r2SCAN meta-GGA run on tetragonal Co4PdPt4 (space group No. 139) finished: cell volume (18 atoms) = 242.8 Å³, volume per atom = 13.49 Å³